Computed values

PBEsol+DMFT run on WPdPt (space group Cmcm) finished: electronic heat capacity coefficient γ = 4.095 mJ/(mol K²)